Simulation summary

Q: What does DFT-PBEsol give for Co2GaGe2 (P-3m1)?
A: The volume of the conventional unit cell (5 atoms) is 66.78 Å³.

Task: estimate the DFT-HSE06 result for La3ScS4 (Pm-3m).
Answer: volume of the unit cell 189.2 Å³ and number of atoms in the cell 8

Q: What does DFT-r2SCAN give for Na2PtSi2 (P-3m1)?
A: The unit cell volume (Z = 1) is 143.2 Å³.

Task: estimate the DFT-PBEsol result for Ga3Al2P2Bi3 (R3m).
Answer: unit-cell volume (hexagonal axes, 30 atoms) 801.2 Å³